Calculations on ilmenite-type CuVO3 [R-3] (temperature: 900, bands: hse06, carriers: holes, doping: 19) with phonons at Γ and the response to a field (r2SCAN+U) yield an AMSET input static dielectric constant ε0 of 30.0 and an effective polar optical phonon energy ħω_po of 53 meV.